{"formula": "CdMgAl2Ga2O8", "sg": "Imm2", "xc": "SevenNet-0 (machine-learned potential)", "conventional cell volume [Å³]": 303.3, "number of formula units Z": 2, "volume per atom [Å³]": 10.83}